Simulation summary

Task: estimate the DFT (r2SCAN) result for Ca2Pb (dicalcium plumbide) [Pnma] (temperature: 600).
Answer: c-axis κ_lat at 600 K from first-principles Boltzmann transport (r²SCAN) 0.63 W/(m·K)